First-principles data

We ran r2SCAN+rVV10 on PbTlCl3 in No. 62 and found that its total magnetization is 0.00 μB per formula unit.

When Mn3Co3AsP2 in P-6 is calculated with PBEsol (remark: another spin order may be lower), the net magnetic moment is 9.10 μB per formula unit.

When Rh3GdB2 in No. 191 is calculated with r2SCAN, the total magnetic moment is 7.29 μB/formula unit.

We ran revPBE+D3 on CoZr2 in No. 140 and found that its total spin moment per formula unit is 0.00 μB.

When Li4ZnP2 in I212121 is calculated with r2SCAN+rVV10, the magnetic moment is 0.00 μB per formula unit.

We ran r2SCAN+rVV10 on TiMn2S6 in C2/m (remark: other calculations of this phase find no net moment) and found that its net moment is 6.00 μB/formula unit.

We ran r2SCAN+rVV10 on YbCsGeTe3 in No. 63 and found that its total magnetic moment is 0.31 μB/formula unit.

When Bi3PbMg2Rb3 in No. 13 is calculated with r2SCAN+rVV10, the magnetic moment per formula unit is 0.00 μB.